Simulation summary

When Zr5Zn4Si4 (I4/m, no. 87) is calculated with DFT (r2SCAN), the intensity reflection coefficient at 450 nm is 52 %, the intensity reflection coefficient at 550 nm is 49 %, the intensity reflection coefficient at 633 nm is 50 % and the intensity reflection coefficient at 650 nm is 50 %.

When the SnO/MoTeSe vdW heterojunction is calculated with r2SCAN+rVV10 with HSE06 band edges, the barrier height for electrons going from MoTeSe to SnO is 1.90 eV.

When holes in ordered Cd0.5Zn0.5SiP2 (I-4, no. 82) is calculated with HSE06+SOC, the peak relaxation-time-normalized power factor at room temperature is 21 ×10¹⁰ W/(m K² s), the peak relaxation-time-normalized power factor at 600 K is 60 ×10¹⁰ W/(m K² s) and the peak relaxation-time-normalized power factor at 900 K is 88 ×10¹⁰ W/(m K² s).

We ran r2SCAN+rVV10 on the (10-1) surface of AgSeS2O8 (C2/m) (ending in O over 2 O, from the bulk band edges) and found that its surface electron affinity (EA) is 6.56 eV.

When Ta2MnAl3 (R-3m, no. 166) (double counting: fixed, kelvin: 600) is calculated with r2SCAN+DMFT at 600 K with a fixed double counting, the relative DMFT spectral weight of the magnetic ions at the poorer gap edge (taken as 0 for no gap or a gap set by a wide band) is 0.00 %.

When HfZrMoRh (P4mm, no. 99) is calculated with DFT (r2SCAN), the bulk modulus K is 174 GPa.

When La4RuAg (F-43m, no. 216) is calculated with DFT (r2SCAN), the mean La Bader volume is 28.4 Å3, the mean Ru Bader volume is 28.9 Å3 and the mean Ag Bader volume is 31.4 Å3.

We ran DFT (r2SCAN) on Tl2C2O4 (P21/c, no. 14) and found that its C11 is 22.7 GPa, its C12 is 15.8 GPa, its C13 is 15.0 GPa, its C22 is 35.4 GPa, its C23 is 13.6 GPa and its C33 is 22.0 GPa.

When Y3Rh2Ge4 (C2/m) is calculated with DFT (r2SCAN), the average partial charge on yttrium by Bader partitioning is 1.67 e, the average partial charge on rhodium by Bader partitioning is -0.93 e and the average partial charge on germanium by Bader partitioning is -0.78 e.

We ran r2SCAN with HSE06 band edges on IrSn2 on 3C-SiC(110) (remark: this method failed its lab check) and found that its φBn is 0.85 eV and its φBp is 1.38 eV.

When Cd2OBrF (C2/m) is calculated with DFT (r2SCAN), the energy above the convex hull is 66 meV atom⁻¹, the cohesive energy Ec is 2.95 eV atom⁻¹ and the crystallographic density Dx is 6.13 g cm⁻³.

We ran DFT (r2SCAN) on Ca2Sc2Si2O (I4/mmm, no. 139) and found that its unit cell dimension a is 4.318 Å, its unit-cell parameter c is 15.42 Å, its crystallographic density Dx is 2.797 g cm⁻³ and its average nearest-neighbour interatomic distance is 2.505 Å.

We ran HSE06+SOC on holes in CdBeS2 (I-42d, no. 122) and found that its peak relaxation-time-normalized power factor at room temperature is 15 ×10¹⁰ W/(m K² s), its peak relaxation-time-normalized power factor at 600 K is 45 ×10¹⁰ W/(m K² s) and its peak relaxation-time-normalized power factor at 900 K is 66 ×10¹⁰ W/(m K² s).

We ran r2SCAN+rVV10 on CrB-type NiB(111)/hexagonal Sm(0001) and found that its ideal work of separation (W_sep) is 3.43 J/m², its closest atomic contact across the interface is 2.48 Å and its ΔΦ (NiB relative to Sm) is 1.90 eV.

We ran r2SCAN+rVV10 on Pd2PtBi4 (C2/m, no. 12) and found that its Pd–Bi nearest-neighbor distance is 2.74 Å and its Pt–Bi nearest-neighbor distance is 2.80 Å.

When YSc4Pt5 (P4/mmm, no. 123) is calculated with DFT (r2SCAN), the unscreened plasma energy of the conduction electrons is 5.75 eV, the smallest principal Drude plasma energy ħω_p is 2.93 eV, the lowest plasmon energy ħω_pl is 12.15 eV, the plasmonic FOM (−Re ε/Im ε) at 633 nm is 0.79, the percentage of solar radiation absorbed by an opaque slab is 35 % and the luminous transmittance of a 10 nm thick film is 49 %.